YRh₂Si₂ [I4/mmm]
functional: DFT (r2SCAN)
r.m.s. amplitude of thermal vibration of Y along the c-axis at T = 298 K: 0.073 angstrom
root mean square atomic displacement (Y, ⊥ c, 298 K): 0.072 angstrom
r.m.s. amplitude of thermal vibration of Rh along the c-axis at T = 298 K: 0.066 angstrom
root mean square atomic displacement (Rh, ⊥ c, 298 K): 0.055 angstrom
r.m.s. amplitude of thermal vibration of Si along the c-axis at T = 298 K: 0.066 angstrom
root mean square atomic displacement (Si, ⊥ c, 298 K): 0.065 angstrom

DyCr4Al8 [I4/mmm]
functional: DFT (r2SCAN)
r.m.s. amplitude of thermal vibration of Dy along the c-axis at T = 298 K: 0.075 angstrom
root mean square atomic displacement (Dy, ⊥ c, 298 K): 0.074 angstrom
r.m.s. amplitude of thermal vibration of Cr along the c-axis at T = 298 K: 0.066 angstrom
root mean square atomic displacement (Cr, ⊥ c, 298 K): 0.066 angstrom
r.m.s. amplitude of thermal vibration of Al along the c-axis at T = 298 K: 0.082 angstrom
root mean square atomic displacement (Al, ⊥ c, 298 K): 0.076 angstrom

BaSn₂Te₃ [P-3m1]
functional: r2SCAN+rVV10
r.m.s. amplitude of thermal vibration of Ba along the c-axis at T = 298 K: 0.121 angstrom
root mean square atomic displacement (Ba, ⊥ c, 298 K): 0.106 angstrom
r.m.s. amplitude of thermal vibration of Sn along the c-axis at T = 298 K: 0.138 angstrom
root mean square atomic displacement (Sn, ⊥ c, 298 K): 0.150 angstrom
r.m.s. amplitude of thermal vibration of Te along the c-axis at T = 298 K: 0.105 angstrom
root mean square atomic displacement (Te, ⊥ c, 298 K): 0.109 angstrom

ZnVO₃ [P-1]
functional: r2SCAN+U
Zn rms displacement from equilibrium along a, ⟨u_a²⟩^(1/2), at 298 K: 0.082 angstrom
root mean square displacement (RMSD) of Zn along the crystallographic b axis at 298 K: 0.092 angstrom
r.m.s. amplitude of thermal vibration of Zn along the c-axis at T = 298 K: 0.078 angstrom
V rms displacement from equilibrium along a, ⟨u_a²⟩^(1/2), at 298 K: 0.068 angstrom
root mean square displacement (RMSD) of V along the crystallographic b axis at 298 K: 0.066 angstrom
r.m.s. amplitude of thermal vibration of V along the c-axis at T = 298 K: 0.066 angstrom

Cs₂KRh(CN)₆ [P2₁/c]
functional: DFT (r2SCAN)
N rms displacement from equilibrium along a, ⟨u_a²⟩^(1/2), at 298 K: 0.228 angstrom
root mean square displacement (RMSD) of N along the crystallographic b axis at 298 K: 0.220 angstrom
r.m.s. amplitude of thermal vibration of N along the c-axis at T = 298 K: 0.245 angstrom

AgMg₂InS₄ [I-42m]
functional: DFT (r2SCAN)
r.m.s. amplitude of thermal vibration of S along the c-axis at T = 298 K: 0.115 angstrom
root mean square atomic displacement (S, ⊥ c, 298 K): 0.113 angstrom

Cu₂Cr₃SnS₈ [R-3m]
functional: DFT (r2SCAN)
r.m.s. amplitude of thermal vibration of Cu along the c-axis at T = 298 K: 0.093 angstrom
root mean square atomic displacement (Cu, ⊥ c, 298 K): 0.098 angstrom
r.m.s. amplitude of thermal vibration of Cr along the c-axis at T = 298 K: 0.076 angstrom
root mean square atomic displacement (Cr, ⊥ c, 298 K): 0.078 angstrom
r.m.s. amplitude of thermal vibration of Sn along the c-axis at T = 298 K: 0.074 angstrom
root mean square atomic displacement (Sn, ⊥ c, 298 K): 0.088 angstrom

Hf₆N [P-31m]
functional: DFT (r2SCAN)
r.m.s. amplitude of thermal vibration of Hf along the c-axis at T = 298 K: 0.064 angstrom
root mean square atomic displacement (Hf, ⊥ c, 298 K): 0.064 angstrom
r.m.s. amplitude of thermal vibration of N along the c-axis at T = 298 K: 0.066 angstrom
root mean square atomic displacement (N, ⊥ c, 298 K): 0.069 angstrom